First-principles data

## ZrSn3O8 (space group Pmmm)
r2SCAN+D3(BJ) results
cell volume V: 146.7 Å³
number of atoms in the cell: 12

## K4CdP2 (space group R-3m)
PBEsol+D3 results
cell volume V (hexagonal axes): 711.3 Å³
number of atoms in the cell: 21

## KYSn2O6 (space group Fm-3m)
MACE-MPA-0 (machine-learned potential) results
cell volume V: 539.0 Å³
number of formula units Z: 4

## MnHfF$_{6}$ (space group Fm-3m)
r2SCAN+U results
cell volume V (Z = 4): 556.2 Å³

## matlockite-type PbBrF
r2SCAN results
cell volume V (Z = 2): 135.1 Å³

## Zn2SnGeBi4 (space group I-4)
r2SCAN results
cell volume V (16 atoms): 530.4 Å³

## Zr$_{2}$S (space group P-3m1)
r2SCAN+SOC results
cell volume V: 60.99 Å³
number of atoms in the cell: 3
volume per atom: 20.33 Å³

## CuPt-ordered Ga2PAs (space group R3m)
GFN1-xTB (tight binding) results
cell volume V (hexagonal axes): 277.9 Å³
number of formula units Z: 3

## TaPd$_{2}$Al (space group P6$_{3}$/mmc)
PBEsol results
cell volume V (Z = 2): 126.1 Å³

## Hf2Zr2Se5Te3 (space group Pm)
r2SCAN+D3(BJ)-ATM results
cell volume V: 335.3 Å³
number of formula units Z: 1

## CaRhBi$_{2}$ (space group P4/nmm)
r2SCAN results
cell volume V (8 atoms): 205.4 Å³
volume per atom: 25.68 Å³

## Ca$_{2}$MgCuSb$_{4}$ (space group P-4m2)
PBEsol results
cell volume V: 198.6 Å³
number of atoms in the cell: 8

## K4NaCl5 (space group C2/m)
PET-OMat-S+D3(BJ) (machine-learned potential) results
cell volume V: 576.3 Å³
number of formula units Z: 2

## MgPd5Ag4 (space group P4/mmm)
r2SCAN+rVV10 results
cell volume V: 157.2 Å³
number of atoms in the cell: 10
volume per atom: 15.72 Å³

## SnHfO$_{4}$ (space group Cmmm)
PET-MAD-S 1.6 (machine-learned potential) results
cell volume V (12 atoms): 147.9 Å³

## Pd$_{5}$Al$_{2}$ (space group C2/c)
PBEsol results
cell volume V (28 atoms): 401.1 Å³
volume per atom: 14.32 Å³

## Co4As3P (space group Pm)
r2SCAN results
cell volume V: 101.9 Å³
number of atoms in the cell: 8

## Pb$_{2}$HgSn$_{2}$S$_{5}$ (space group R-3m)
HISS results
cell volume V (hexagonal axes): 729.7 Å³
number of formula units Z: 3
volume per atom: 24.32 Å³

## CsK$_{2}$At$_{3}$ (space group P-3m1)
HSE06 results
cell volume V: 322.2 Å³
number of formula units Z: 1

## Fe9CoPt2 (space group P2/m)
PBEsol results
cell volume V (Z = 1): 144.8 Å³

## B2 AlRu
PBEsol results
cell volume V: 26.38 Å³
number of atoms in the cell: 2

## Nb2Mn (space group I4/mmm)
r2SCAN results
cell volume V (Z = 2): 93.50 Å³

## AgMg$_{2}$InSe$_{4}$ (space group Cm)
r2SCAN+rVV10 results
cell volume V (16 atoms): 427.5 Å³

## Ra$_{2}$BiInO$_{5}$ (space group Cc)
r2SCAN results
cell volume V (Z = 4): 710.3 Å³
volume per atom: 19.73 Å³

## Ag6Al (space group R-3)
MACE-MPA-0 (machine-learned potential) results
cell volume V (hexagonal axes, 21 atoms): 369.1 Å³
volume per atom: 17.58 Å³

## Ga$_{4}$NP$_{2}$As (space group P-4m2)
GFN1-xTB (tight binding) results
cell volume V: 162.1 Å³
number of formula units Z: 1

## Cs$_{2}$CdTe$_{2}$ (space group Ibam)
HSE06 results
cell volume V (20 atoms): 932.6 Å³

## InAlNSb (space group Pmm2)
MACE-MPA-0 (machine-learned potential) results
remark: doubtful: it relaxed to a cell whose proportions differ from the given one's by over 8%
cell volume V (Z = 1): 83.03 Å³

## Cu2SnSTe2 (space group Imm2)
PET-OMat-S (machine-learned potential) results
cell volume V: 315.0 Å³
number of atoms in the cell: 12
volume per atom: 26.25 Å³

## δ1-MoN
PBE results
cell volume V: 20.39 Å³
number of atoms in the cell: 2
volume per atom: 10.20 Å³

## Ir$_{3}$CoAl$_{6}$ (space group P3m1)
PBEsol results
cell volume V: 149.5 Å³
number of formula units Z: 1

## KNaPrTaO$_{5}$ (space group P4/nmm)
r2SCAN results
cell volume V: 275.2 Å³
number of formula units Z: 2
volume per atom: 15.29 Å³